DFT results

[LDA+U] BaSrZnWO6 (F-43m): volume of the unit cell = 498.0 Å³, number of formula units Z = 4, volume per atom = 12.45 Å³
[r2SCAN+U] triclinic Li5O4V (P-1, triclinic): volume of the unit cell = 82.40 Å³, number of atoms in the cell = 10